Computed values

Compound, Symmetry, Functional, Result
orthorhombic HfZr₂NiRh₂Al₃, Amm2, DFT-r2SCAN, interband ε2 at 3 eV 15; interband ε2 at 5 eV 9.6
cubic La₃YO, Pm-3m, r2SCAN+rVV10, interband ε2 at 3 eV 8.4; interband ε2 at 5 eV 3.2
La2ScAgO, P4/mmm, DFT-r2SCAN, interband ε2 at 0.5 eV 27; interband ε2 at 0.75 eV 25; interband ε2 at 1 eV 28; interband ε2 at 1.25 eV 22; interband ε2 at 1.5 eV 19; interband ε2 at 2 eV 20
trigonal BaCaMg₂Si₂, P-3m1, DFT-r2SCAN, interband ε2 at 0.5 eV 1.1; interband ε2 at 0.75 eV 2.5; interband ε2 at 1 eV 5.4; interband ε2 at 1.25 eV 7.5; interband ε2 at 1.5 eV 14; interband ε2 at 2 eV 19
TiMnGa, P63/mmc, DFT-r2SCAN, interband ε2 at 0.5 eV 65; interband ε2 at 0.75 eV 39; interband ε2 at 1 eV 20; interband ε2 at 1.25 eV 16; interband ε2 at 1.5 eV 20; interband ε2 at 2 eV 22
tetragonal NbRhPtZn, I-4m2, DFT-r2SCAN, interband ε2 at 0.5 eV 64; interband ε2 at 0.75 eV 36; interband ε2 at 1 eV 31; interband ε2 at 1.25 eV 28; interband ε2 at 1.5 eV 26; interband ε2 at 2 eV 23
tetragonal Mg₃Pd₁₂Sn, P4/mmm, DFT-r2SCAN, interband ε2 at 0.5 eV 123; interband ε2 at 0.75 eV 63; interband ε2 at 1 eV 36; interband ε2 at 1.25 eV 24; interband ε2 at 1.5 eV 22; interband ε2 at 2 eV 19
YMgAgIn, F-43m, DFT-r2SCAN, interband ε2 at 3 eV 18; interband ε2 at 5 eV 5.4
TiFe2Ir, F-43m, DFT-r2SCAN, interband ε2 at 0.5 eV 80; interband ε2 at 0.75 eV 79; interband ε2 at 1 eV 70; interband ε2 at 1.25 eV 35; interband ε2 at 1.5 eV 30; interband ε2 at 2 eV 22
tetragonal LaAuH, P4/nmm, DFT-r2SCAN, interband ε2 at 0.5 eV 4.0; interband ε2 at 0.75 eV 13; interband ε2 at 1 eV 11; interband ε2 at 1.25 eV 10; interband ε2 at 1.5 eV 13; interband ε2 at 2 eV 7.9
tetragonal Ag₃NpF₈, I4/mmm, r2SCAN+U, interband ε2 at 3 eV 0.58; interband ε2 at 5 eV 0.43
orthorhombic Zr₃Pd₃In₂Al, Amm2, DFT-r2SCAN, interband ε2 at 3 eV 14; interband ε2 at 5 eV 11
Mg6RhPd5, Cmmm, DFT-r2SCAN, interband ε2 at 3 eV 7.0; interband ε2 at 5 eV 4.3
tetragonal La₂Au₄GaGe₃, P-4m2, DFT-r2SCAN, interband ε2 at 0.5 eV 47; interband ε2 at 0.75 eV 34; interband ε2 at 1 eV 23; interband ε2 at 1.25 eV 16; interband ε2 at 1.5 eV 15; interband ε2 at 2 eV 20
Sc2MgAu3, P-3m1, DFT-r2SCAN, interband ε2 at 0.5 eV 122; interband ε2 at 0.75 eV 36; interband ε2 at 1 eV 18; interband ε2 at 1.25 eV 12; interband ε2 at 1.5 eV 8.9; interband ε2 at 2 eV 6.2
La3Mg3PdAu2, P-62m, DFT-r2SCAN, interband ε2 at 0.5 eV 76; interband ε2 at 0.75 eV 43; interband ε2 at 1 eV 30; interband ε2 at 1.25 eV 23; interband ε2 at 1.5 eV 25; interband ε2 at 2 eV 14
monoclinic Mg₂AuGa, P2₁/m, DFT-r2SCAN, interband ε2 at 0.5 eV 97; interband ε2 at 0.75 eV 41; interband ε2 at 1 eV 27; interband ε2 at 1.25 eV 20; interband ε2 at 1.5 eV 19; interband ε2 at 2 eV 18
Y2Zn16Si, R3m, DFT-r2SCAN, interband ε2 at 0.5 eV 74; interband ε2 at 0.75 eV 52; interband ε2 at 1 eV 49; interband ε2 at 1.25 eV 39; interband ε2 at 1.5 eV 32; interband ε2 at 2 eV 35
cubic MnRuRhZn, F-43m, DFT-r2SCAN, interband ε2 at 3 eV 22; interband ε2 at 5 eV 6.2
tetragonal Ti₂VFe, P4/mmm, DFT-r2SCAN, interband ε2 at 0.5 eV 25; interband ε2 at 0.75 eV 19; interband ε2 at 1 eV 26; interband ε2 at 1.25 eV 34; interband ε2 at 1.5 eV 38; interband ε2 at 2 eV 27
tetragonal Sc₂MoRh₅B₂, P4/mbm, DFT-r2SCAN, interband ε2 at 3 eV 23; interband ε2 at 5 eV 12
Y2ScGaO, P4/mmm, DFT-r2SCAN, interband ε2 at 3 eV 9.8; interband ε2 at 5 eV 6.6
rhombohedral Ba₄Pt₂Cl, R-3m, r2SCAN+rVV10, interband ε2 at 0.5 eV 14; interband ε2 at 0.75 eV 16; interband ε2 at 1 eV 15; interband ε2 at 1.25 eV 19; interband ε2 at 1.5 eV 11; interband ε2 at 2 eV 3.3
LaAlSi2, P-3m1, DFT-r2SCAN, interband ε2 at 3 eV 17; interband ε2 at 5 eV 9.3
Co3NiSi4, R3, DFT-r2SCAN, interband ε2 at 0.5 eV 2.0; interband ε2 at 0.75 eV 12; interband ε2 at 1 eV 22; interband ε2 at 1.25 eV 16; interband ε2 at 1.5 eV 12; interband ε2 at 2 eV 15
orthorhombic Ca₂RhCu₂, Immm, DFT-r2SCAN, interband ε2 at 3 eV 8.5; interband ε2 at 5 eV 4.0
trigonal Mg₃Ag₄In₂, P-3m1, DFT-r2SCAN, interband ε2 at 0.5 eV 38; interband ε2 at 0.75 eV 21; interband ε2 at 1 eV 23; interband ε2 at 1.25 eV 20; interband ε2 at 1.5 eV 29; interband ε2 at 2 eV 32
Au2ZrSn, P4/mmm, DFT-r2SCAN, interband ε2 at 3 eV 15; interband ε2 at 5 eV 11
Cu7Au3Al4, C2/m, DFT-r2SCAN, interband ε2 at 3 eV 13; interband ε2 at 5 eV 5.4
Zr8Al, I4/mmm, DFT-r2SCAN, interband ε2 at 0.5 eV 122; interband ε2 at 0.75 eV 83; interband ε2 at 1 eV 57; interband ε2 at 1.25 eV 36; interband ε2 at 1.5 eV 29; interband ε2 at 2 eV 19
orthorhombic VP, Pnma, DFT-r2SCAN, interband ε2 at 0.5 eV 52; interband ε2 at 0.75 eV 37; interband ε2 at 1 eV 34; interband ε2 at 1.25 eV 29; interband ε2 at 1.5 eV 31; interband ε2 at 2 eV 18
tetragonal Sc₂Co, I4/mcm, DFT-r2SCAN, interband ε2 at 3 eV 13; interband ε2 at 5 eV 5.5